Simulation summary

GGA-PBEsol run on Nb4W3Mo2 (space group P-3m1), (10-10) surface, 7.8 Å thick layer (remark: doubtful) finished: DOS within ~0.2 eV of E_F = 0.914 states/eV per atom
HSE06 run on monoclinic zirconium(IV) oxide (space group P21/c), (C_{O}–Si_{Zr}) defect complex (remark: the host may rearrange around C_O–Si_Zr(+6); C_O–Si_Zr(+6) may not be converged; C_O(+6) may not be converged) finished: E_b for C_{O}^{+6} + Si_{Zr}^{0} ⇌ (C_{O}–Si_{Zr})^{+6} (isolated defects minus complex) = 2.03 eV
LDA run on LaFe4Al8 (space group I4/mmm), spin polarization neglected (remark: doubtful: it includes the strain energy of another functional's geometry) finished: total energy with respect to the ferromagnetically initialised solution = 44.17 meV per Fe atom
r²SCAN run on Na2TlYF8 (space group Pmmm) finished: hull distance = 10 meV atom⁻¹, crystal binding energy relative to isolated atoms = 4.47 eV per atom, density ρ = 5.24 g/cm3, ΔE_f with SOC = -3.172 eV per atom
mBEEF run on Mg2IrSi2 (space group P4/mbm) finished: mean atomic volume = 15.8 Å3/atom
r²SCAN+rVV10 with dielectric-dependent hybrid r²SCAN band edges run on AgInSe2(110)/CdGeAs2(110) interface (remark: not checked against measurements) finished: E_v(AgInSe2) - E_v(CdGeAs2) = -0.54 eV, E_c(AgInSe2) - E_c(CdGeAs2) = 0.04 eV
PBEsol+DMFT run on ordered Mn3Al0.75Ga0.25 (space group Im-3m) finished: largest long-lived d-shell local moment in the paramagnetic state = 1.859 μ_B, largest instantaneous d-shell magnetic moment = 2.594 μ_B
r²SCAN run on Hf2Pd2AlSb (space group I-42d) finished: average LO phonon energy = 25 meV
r²SCAN+U run on Ca2FeTaO6 (space group P21/c) finished: computed direct gap E_g^dir = 2.74 eV
r²SCAN run on Ba2(O2)F2 (space group C2/m) finished: first-neighbor distance r(O–O) = 1.48 angstrom, first-neighbor distance r(Ba–F) = 2.64 angstrom
r²SCAN run on Y4O4S3 (space group Amm2) finished: hull distance = 27 meV atom⁻¹, crystal binding energy relative to isolated atoms = 6.51 eV per atom, density ρ = 4.61 g/cm3
HSE06 + spin-orbit coupling run on high-pressure δ-divanadium pentoxide, conduction electrons finished: thermopower S with 1e+18 carriers/cm³ at 300 K = -639 μV/K, thermopower S with 1e+19 carriers/cm³ at 300 K = -441 μV/K, thermopower S with 1e+20 carriers/cm³ at 300 K = -246 μV/K, thermopower S with 1e+21 carriers/cm³ at 300 K = -72 μV/K
r²SCAN+rVV10 run on ordered Ba3PI1.5Br0.5 (space group C2/m) finished: C11 = 51.7 GPa, C12 = 16.2 GPa, C13 = 24.4 GPa, C22 = 51.6 GPa, C23 = 24.2 GPa, C33 = 41.6 GPa
r²SCAN with HSE06 band edges run on AlN (space group P42/mnm), P on N's site, in the growth that favours it most (remark: further charges may be stable) finished: formation energy E_f of the defect with charge +2 for a Fermi level at the top of the valence band = 1.32 eV, formation energy E_f of the defect with charge +1 for a Fermi level at the top of the valence band = 1.65 eV, formation energy E_f of the defect with charge 0 for a Fermi level at the top of the valence band = 2.85 eV, formation energy E_f of the defect with charge -1 for a Fermi level at the top of the valence band = 8.61 eV
HSE06 run on FePt3Ga (space group C2/c), (001) surface, 8.7 Å film (remark: doubtful: it includes the strain energy of another functional's geometry) finished: surface energy = 1.55 J m-2
r²SCAN run on Zn2GeSe4 (space group I-4) finished: VB1–VB2 splitting = 0.00 eV